BiAuO3 in Pnma, #62 was studied in r2SCAN+rVV10, where its energy above hull equals 40 meV/atom, its cohesive energy equals 3.75 eV/atom, its density equals 10.43 g/cm³ and its formation energy with spin-orbit coupling equals -0.695 eV/atom.

GePoO4 in I41/amd was studied in DFT-r2SCAN, where its energy above hull equals 36 meV/atom, its cohesive energy equals 4.32 eV/atom, its density equals 7.19 g/cm³ and its formation energy with spin-orbit coupling equals -1.293 eV/atom.

CuFeCl4 in P-42c, #112 was studied in r2SCAN+U+rVV10, where its energy above hull equals 72 meV/atom and its density equals 3.08 g/cm³.

Within r2SCAN+rVV10, C11H16Cl2HgN4 in P-1, #2 is found to have an energy above hull of 217 meV/atom, a cohesive energy of 4.39 eV/atom, a density of 2.30 g/cm³ and a formation energy with spin-orbit coupling of -0.137 eV/atom.

Within DFT-r2SCAN, K3PaF7 in Cm is found to have an energy above hull of 8 meV/atom, a cohesive energy of 4.95 eV/atom, a density of 3.75 g/cm³ and a formation energy with spin-orbit coupling of -3.577 eV/atom.

Within DFT-r2SCAN, KDyMo2O8 in Pbcn, #60 (remark: 4f levels left out) is found to have an energy above hull of 0.0 meV/atom and a density of 4.67 g/cm³.

Within DFT-r2SCAN, CaSbF5 in C2/c is found to have an energy above hull of 164 meV/atom, a cohesive energy of 4.36 eV/atom, a density of 3.43 g/cm³ and a formation energy with spin-orbit coupling of -3.065 eV/atom.

BaCuF5 in Imma, #74 was studied in DFT-r2SCAN, where its energy above hull equals 48 meV/atom, its cohesive energy equals 4.24 eV/atom and its density equals 4.61 g/cm³.

Within DFT-r2SCAN, MgTiPtZn in F-43m, #216 is found to have an energy above hull of 64 meV/atom, a cohesive energy of 3.98 eV/atom, a density of 9.12 g/cm³ and a formation energy with spin-orbit coupling of -0.590 eV/atom.

Within r2SCAN+rVV10, KLaMgBr6 in P-31c, #163 is found to have an energy above hull of 68 meV/atom, a cohesive energy of 3.74 eV/atom and a density of 3.62 g/cm³.

BaNiP2O7 in P-1 was studied in r2SCAN+U, where its energy above hull equals 0.0 meV/atom and its density equals 4.30 g/cm³.

Within r2SCAN+rVV10, SrErInBr6 in P-31c, #163 (remark: 4f levels left out) is found to have an energy above hull of 39 meV/atom and a density of 4.29 g/cm³.

KLiAl2Cl8 in R-3, #148 was studied in r2SCAN+rVV10, where its energy above hull equals 6 meV/atom, its cohesive energy equals 3.73 eV/atom and its density equals 2.17 g/cm³.

Within r2SCAN+U, Ba2CrHfO6 in I4/mmm, #139 is found to have an energy above hull of 56 meV/atom, a density of 7.56 g/cm³ and a formation energy with spin-orbit coupling of -3.145 eV/atom.

Within r2SCAN+U, LiTiV2O6 in P1, #1 is found to have an energy above hull of 31 meV/atom and a density of 4.24 g/cm³.

Within r2SCAN+rVV10, ordered NbTe0.5S1.5 in Pm, #6 is found to have an energy above hull of 90 meV/atom, a cohesive energy of 5.26 eV/atom, a density of 5.19 g/cm³ and a formation energy with spin-orbit coupling of -1.043 eV/atom.

Within DFT-r2SCAN, Na4CoIr3S8 in R-3m, #166 is found to have an energy above hull of 19 meV/atom, a cohesive energy of 4.22 eV/atom, a density of 5.87 g/cm³, a formation energy with spin-orbit coupling of -0.840 eV/atom and a cohesive energy with spin-orbit coupling of 4.06 eV/atom.

Within r2SCAN+rVV10, Ca12P6N in R-3, #148 is found to have an energy above hull of 88 meV/atom, a cohesive energy of 3.92 eV/atom and a density of 2.24 g/cm³.

Within r2SCAN+rVV10, PbSbF7 in P-1, #2 is found to have an energy above hull of 0.0 meV/atom, a cohesive energy of 3.96 eV/atom, a density of 6.31 g/cm³ and a formation energy with spin-orbit coupling of -2.566 eV/atom.

CeCr4Am3O12 in Pm, #6 was studied in r2SCAN+U (remark: One compound that might be among its lowest competing phases, Ce5Am11O24 (structure by analogy, space group P1, with 40 atoms in its primitive cell), went uncalculated, so the energy above the hull may be too low), where its energy above hull equals 0.0 meV/atom.

Within r2SCAN+rVV10, Pb4O2SCl2 in C2/m is found to have an energy above hull of 7 meV/atom, a cohesive energy of 3.89 eV/atom, a density of 7.42 g/cm³ and a formation energy with spin-orbit coupling of -1.129 eV/atom.

K2CeMnO4 in P2/m was studied in r2SCAN+U, where its energy above hull equals 50 meV/atom and its density equals 4.51 g/cm³.

K2CoCl4 in P21/m was studied in r2SCAN+U+rVV10, where its energy above hull equals 8 meV/atom and its density equals 2.40 g/cm³.

Within DFT-r2SCAN, RbIn3Cr2O8(OH)6 in R-3m, #166 is found to have an energy above hull of 1 meV/atom, a cohesive energy of 4.28 eV/atom and a density of 3.96 g/cm³.

EuSnI4 in P2/m, #10 was studied in r2SCAN+rVV10, where its energy above hull equals 5 meV/atom, its cohesive energy equals 3.13 eV/atom, its density equals 5.11 g/cm³ and its formation energy with spin-orbit coupling equals -1.163 eV/atom.

Within r2SCAN+rVV10, CuZn(OH)3Cl in P21/m, #11 is found to have an energy above hull of 1 meV/atom, a cohesive energy of 3.68 eV/atom and a density of 3.65 g/cm³.

Na6HfO5 in I4mm, #107 was studied in DFT-r2SCAN, where its energy above hull equals 15 meV/atom, its cohesive energy equals 4.34 eV/atom, its density equals 4.18 g/cm³ and its formation energy with spin-orbit coupling equals -2.087 eV/atom.

Within r2SCAN+rVV10, KPbScBr6 in P-31c is found to have an energy above hull of 29 meV/atom, a cohesive energy of 3.55 eV/atom, a density of 4.08 g/cm³ and a formation energy with spin-orbit coupling of -1.613 eV/atom.

Ba4Ge3S9Cl2 in P63, #173 was studied in r2SCAN+rVV10, where its energy above hull equals 0.0 meV/atom, its cohesive energy equals 4.49 eV/atom and its density equals 3.74 g/cm³.

Rb2NaBiAt6 in Fm-3m, #225 was studied in r2SCAN+rVV10, where its energy above hull equals 77 meV/atom, its density equals 5.67 g/cm³ and its formation energy with spin-orbit coupling equals -0.809 eV/atom.

Within DFT-r2SCAN, Cu4ZrSe4 in I-42m, #121 is found to have an energy above hull of 53 meV/atom, a cohesive energy of 4.08 eV/atom and a density of 5.86 g/cm³.

Within r2SCAN+rVV10, Cs4Mg3Cl10 in I4/mmm is found to have an energy above hull of 7 meV/atom, a cohesive energy of 3.62 eV/atom and a density of 3.38 g/cm³.